Simulation summary

DD-RSH-CAM run on Bi3LuO6 (R-3), H in an interstitial position (H_i) finished: transition level above valence band (+1/-1) = 3.30 eV, transition level below conduction band (+1/-1) = 0.80 eV
r²SCAN run on GaMg6Ge2(011) (Immm), Mg-terminated, with Ge, Mg, Mg and Ga beneath finished: outer atoms move out from slab middle (Mg) = -0.24 Å
r2SCAN+U run on VTa2O6 (P42/mnm) finished: energy above hull = 0.0 meV/atom, density = 8.09 g/cm³, formation energy with spin-orbit coupling = -3.029 eV/atom
r²SCAN run on ScMnRbS3 (Cmcm) finished: distance to the next valence band of its spin = 0.00 eV
r²SCAN run on Mo2W3Nb4 (P-3m1) finished: phonon-limited resistivity at 300 K = 5.3 μΩ cm
r²SCAN run on InHf29N40 (C2/m) finished: shear modulus = 122 GPa, Young's modulus = 305 GPa
r2SCAN+rVV10 run on Si49Te51 glass (remark: a learned potential made the glass; this method failed its lab check; its conductivities tend to be low) finished: Allen-Feldman thermal conductivity (100 K) = 0.114 W/(m K), Allen-Feldman thermal conductivity (150 K) = 0.124 W/(m K), Allen-Feldman thermal conductivity (200 K) = 0.130 W/(m K), Allen-Feldman thermal conductivity (250 K) = 0.133 W/(m K), Allen-Feldman thermal conductivity (400 K) = 0.138 W/(m K), Allen-Feldman thermal conductivity (500 K) = 0.139 W/(m K)
PBEsol+DMFT run on BiVH6 (R-3) finished: largest lasting moment of a d shell in the paramagnet = 2.193 μB, largest instantaneous moment of a d shell = 2.478 μB
r2SCAN+rVV10 run on TaRu (110) (P4/mmm)/Ag2ZnSiO4 (010) (Pc) stack (remark: this method failed a lab check: work of separation) finished: work of separation = 3.07 J/m²
r²SCAN run on NbTiTh2Sb2 (Immm) finished: energy of formation = -0.64 eV/atom
r²SCAN run on Hf4AuS8 (F-43m) finished: unscreened plasma energy of free electrons = 2.42 eV, lowest plasmon = 0.83 eV, width of clear window above plasmon = 0.47 eV, sunlight absorbed by an opaque piece = 71 %, daylight through a 10 nm film = 57 %, mean interband ε2 from 800 to 2500 nm = 0.75
G0W0@r2SCAN (with r2SCAN's spin-orbit coupling added) run on Sr4Sb2Se (Cc) finished: computed least direct gap by G0W0 with spin-orbit coupling = 2.07 eV, computed excess of the least direct gap over the band gap by G0W0 with spin-orbit coupling = 0.00 eV
HSE run on Si0.4N0.4O0.2 glass, Si-site Re (ReSi), mean over sites (remark: this method failed its lab check in oxides; a learned potential made the glass) finished: transition level above valence band (+2/+1) = 0.27 eV, transition level below conduction band (+2/+1) = 4.41 eV, transition level above valence band (+1/0) = 1.36 eV, transition level below conduction band (+1/0) = 3.33 eV, transition level above valence band (0/-1) = 2.66 eV, transition level below conduction band (0/-1) = 2.02 eV
PBEsol+D3 run on AgIn3Ga2S4Se4 (P-4) (remark: doubtful: it includes the strain energy of another functional's geometry) finished: energy of formation = -0.54 eV/atom
r²SCAN run on Cu3PS4 (copper thiophosphate) (Pmn21) finished: electron density of states mass = 1.9 m_e, effective density of conduction states at 300 K = 6.6e+19 per cm³, distance to the next conduction band = 0.00 eV, hole mass = 1.1 m_e, hole density of states mass = 1.4 m_e, effective density of valence states at 300 K = 4.2e+19 per cm³
r²SCAN run on Au5Na3S4 (Ccce) finished: bulk modulus = 36 GPa